r2SCAN+U+rVV10 predicts that NiRb2Cl7 (No. 15) has a Ni NQCC (absolute value) of 3.16 MHz and a position of the highest-frequency peak in the nickel NQR spectrum of 1.82 MHz. r2SCAN meta-GGA gives CaIrPdSn2 (P4/nmm) a Pd NQCC (absolute value) of 103 MHz and a position of the highest-frequency peak in the palladium NQR spectrum of 30.9 MHz.